Calculated properties

Q: What does DFT-r2SCAN give for Zn3InGaO6 (zinc indium gallium oxide) [R3m] (remark: signs depend on the cell's orientation)?
A: The ionic Pockels coefficient r33 is 0.45 pm/V, the ionic Pockels coefficient r13 is 0.29 pm/V, the ionic Pockels coefficient r51 is 0.02 pm/V and the ionic Pockels coefficient r22 is -0.19 pm/V.

Q: What does DFT-r2SCAN give for IrAsTe [P213] (remark: signs depend on the cell's orientation)?
A: The ionic Pockels coefficient r41 is 0.04 pm/V.

Task: estimate the DFT-r2SCAN result for CaCu2SnS4 (calcium copper tin sulfide) [I-42m] (remark: signs depend on the cell's orientation).
Answer: ionic Pockels coefficient r41 2.78 pm/V and ionic Pockels coefficient r63 -0.35 pm/V

Q: What does r2SCAN and r2SCAN+rVV10 give for BaSrMgAsP [Cmc21] (remark: signs depend on the cell's orientation)?
A: The ionic Pockels coefficient r33 is 2.17 pm/V, the ionic Pockels coefficient r13 is -1.22 pm/V, the ionic Pockels coefficient r42 is -1.42 pm/V, the ionic Pockels coefficient r51 is -0.69 pm/V and the ionic Pockels coefficient r23 is -0.91 pm/V.

Task: estimate the r2SCAN and r2SCAN+rVV10 result for KSnAs (potassium tin arsenide) [P63mc] (remark: signs depend on the cell's orientation).
Answer: ionic Pockels coefficient r33 -1.32 pm/V, ionic Pockels coefficient r51 0.60 pm/V and ionic Pockels coefficient r13 -0.46 pm/V

Task: estimate the DFT-r2SCAN result for AuGaS2 [Cc] (remark: signs depend on the cell's orientation).
Answer: ionic Pockels coefficient r13 1.00 pm/V, ionic Pockels coefficient r23 -0.30 pm/V, ionic Pockels coefficient r42 -0.17 pm/V, ionic Pockels coefficient r51 0.07 pm/V, ionic Pockels coefficient r21 -0.97 pm/V and ionic Pockels coefficient r53 -0.76 pm/V

Q: What does DFT-r2SCAN give for HfZrRh2Sb2 (hafnium zirconium rhodium antimonide) [R3m] (remark: signs depend on the cell's orientation)?
A: The ionic Pockels coefficient r33 is -1.39 pm/V, the ionic Pockels coefficient r22 is 0.98 pm/V, the ionic Pockels coefficient r13 is 0.70 pm/V and the ionic Pockels coefficient r51 is 0.70 pm/V.

Task: estimate the DFT-r2SCAN result for KYSiS4 [P21] (remark: signs depend on the cell's orientation).
Answer: ionic Pockels coefficient r22 -1.39 pm/V, ionic Pockels coefficient r32 0.36 pm/V, ionic Pockels coefficient r52 -0.58 pm/V, ionic Pockels coefficient r12 0.32 pm/V, ionic Pockels coefficient r43 0.15 pm/V and ionic Pockels coefficient r61 -0.02 pm/V

Q: What does DFT-r2SCAN give for CdZnS2 (cadmium zinc sulfide) [I-42d] (remark: signs depend on the cell's orientation)?
A: The ionic Pockels coefficient r63 is -0.98 pm/V and the ionic Pockels coefficient r41 is -0.77 pm/V.

Q: What does DFT-r2SCAN give for BiAlO3 (bismuth aluminum oxide) [R3m] (remark: signs depend on the cell's orientation)?
A: The ionic Pockels coefficient r51 is 15.0 pm/V, the ionic Pockels coefficient r13 is 7.69 pm/V, the ionic Pockels coefficient r33 is 7.23 pm/V and the ionic Pockels coefficient r22 is -5.42 pm/V.

Q: What does DFT-r2SCAN give for SrZrTeO6 [P312] (remark: signs depend on the cell's orientation)?
A: The ionic Pockels coefficient r22 is -2.05 pm/V and the ionic Pockels coefficient r41 is 0.74 pm/V.

Task: estimate the r2SCAN and r2SCAN+rVV10 result for MoTeSe [R3m] (remark: signs depend on the cell's orientation).
Answer: ionic Pockels coefficient r33 0.82 pm/V, ionic Pockels coefficient r51 0.14 pm/V, ionic Pockels coefficient r13 0.15 pm/V and ionic Pockels coefficient r22 0.09 pm/V